Q: What does r²SCAN+U give for Ra2YWO6 (R-3m)?
A: The largest sphere-integrated spin magnetic moment is 0.45 μB.

Task: estimate the r²SCAN result for trigonal As2TiV (P-3m1).
Answer: largest sphere-integrated spin magnetic moment 1.85 μB

Task: estimate the r²SCAN+U result for monoclinic CaFeO7P2 (P2_1/c).
Answer: largest sphere-integrated spin magnetic moment 3.49 μB, average spin splitting within 1 eV below the valence band maximum 0.000 eV, avg. spin splitting (CBM to CBM + 1 eV) 0.002 eV and energy by which the best altermagnetic configuration is favored over the best non-altermagnetic one 0.0 meV per magnetic atom

Task: estimate the r²SCAN result for trigonal Cu2LiP2Yb (P-3m1).
Answer: largest sphere-integrated spin magnetic moment 0.36 μB

Task: estimate the r²SCAN+U result for MnAsO2 (P-1).
Answer: largest sphere-integrated spin magnetic moment 3.46 μB

Task: estimate the r²SCAN result for monoclinic FeS8Zr4 (C2/m).
Answer: largest sphere-integrated spin magnetic moment 3.07 μB

Q: What does r²SCAN+U give for MgCoP2O7 (C2)?
A: The largest sphere-integrated spin magnetic moment is 2.64 μB.

Task: estimate the r²SCAN+rVV10 result for monoclinic AgCd3Cl8 (C2/m).
Answer: largest sphere-integrated spin magnetic moment 0.37 μB

Q: What does r²SCAN give for triclinic Mn3S5Tl (P-1)?
A: The largest sphere-integrated spin magnetic moment is 3.65 μB.

Q: What does r²SCAN+U+rVV10 give for monoclinic BrClMn (C2/m)?
A: The largest sphere-integrated spin magnetic moment is 4.50 μB.

Q: What does r²SCAN+U give for Ba2VO4 (P21/c)?
A: The largest sphere-integrated spin magnetic moment is 0.69 μB and the energy by which the best altermagnetic configuration is favored over the best non-altermagnetic one is -1.4 meV per magnetic atom.

Q: What does r²SCAN give for tetragonal Al2CrZn (I-4m2)?
A: The largest sphere-integrated spin magnetic moment is 2.98 μB.

Q: What does r²SCAN give for hexagonal GdHg3 (P6_3/mmc)?
A: The largest sphere-integrated spin magnetic moment is 7.20 μB.

Task: estimate the r²SCAN result for tetragonal In3Ni12Sb (P4/mmm).
Answer: largest sphere-integrated spin magnetic moment 0.40 μB

Task: estimate the r²SCAN+U result for monoclinic MgO10Ti5 (P2_1/m).
Answer: largest sphere-integrated spin magnetic moment 0.63 μB

Task: estimate the r²SCAN+rVV10 result for orthorhombic Te5V (Cmcm).
Answer: largest sphere-integrated spin magnetic moment 1.61 μB

Q: What does r²SCAN+rVV10 give for CsTlNpTe3 (P21/m)?
A: The largest sphere-integrated spin magnetic moment is 3.60 μB.

Q: What does r²SCAN+rVV10 give for trigonal Br6HgNp2 (P-31m)?
A: The largest sphere-integrated spin magnetic moment is 3.74 μB.

Task: estimate the r²SCAN result for orthorhombic CsF5RbZn (Pmmm).
Answer: largest sphere-integrated spin magnetic moment 0.30 μB

Task: estimate the r²SCAN+U result for CuMoO4 (P21/c).
Answer: largest sphere-integrated spin magnetic moment 0.73 μB, average spin splitting within 1 eV below the valence band maximum 0.013 eV and avg. spin splitting (CBM to CBM + 1 eV) 0.002 eV

Task: estimate the r²SCAN result for cubic FeN (F-43m).
Answer: largest sphere-integrated spin magnetic moment 3.17 μB

Task: estimate the r²SCAN result for tetragonal AlCrPt2 (I4/mmm).
Answer: largest sphere-integrated spin magnetic moment 3.32 μB

Task: estimate the r²SCAN result for orthorhombic GaNi2Pt5 (Pbam).
Answer: largest sphere-integrated spin magnetic moment 1.01 μB and energy by which the best altermagnetic configuration is favored over the best non-altermagnetic one -43 meV per magnetic atom

Task: estimate the r²SCAN result for tetragonal FeMgPd2 (P4/mmm).
Answer: largest sphere-integrated spin magnetic moment 3.40 μB

Q: What does r²SCAN give for orthorhombic Mg3MnPt4 (Pmma)?
A: The largest sphere-integrated spin magnetic moment is 4.09 μB and the energy by which the best altermagnetic configuration is favored over the best non-altermagnetic one is -34 meV per magnetic atom.

Q: What does r²SCAN give for hexagonal GaHf2Mn3 (P6_3/mmc)?
A: The largest sphere-integrated spin magnetic moment is 3.31 μB and the energy by which the best altermagnetic configuration is favored over the best non-altermagnetic one is -98 meV per magnetic atom.

Q: What does r²SCAN give for cubic CoFeHfSc (F-43m)?
A: The largest sphere-integrated spin magnetic moment is 1.23 μB.

Task: estimate the r²SCAN result for rhombohedral Co3Mg2Si (R-3m).
Answer: largest sphere-integrated spin magnetic moment 1.58 μB

Q: What does r²SCAN give for hexagonal B6C3ScU2 (P6/mmm)?
A: The largest sphere-integrated spin magnetic moment is 1.56 μB.

Q: What does r²SCAN+U give for Na4CoO3 (Cc)?
A: The largest sphere-integrated spin magnetic moment is 2.38 μB and the energy by which the best altermagnetic configuration is favored over the best non-altermagnetic one is -0.4 meV per magnetic atom.

Q: What does r²SCAN give for orthorhombic MnSn3 (Cmce)?
A: The largest sphere-integrated spin magnetic moment is 3.65 μB and the energy by which the best altermagnetic configuration is favored over the best non-altermagnetic one is -48 meV per magnetic atom.

Task: estimate the r²SCAN result for orthorhombic B2Co5CuMg2 (Pbam).
Answer: largest sphere-integrated spin magnetic moment 1.15 μB, average spin splitting within 1 eV below the valence band maximum 0.021 eV, avg. spin splitting (CBM to CBM + 1 eV) 0.035 eV and maximum current spin polarization 25 %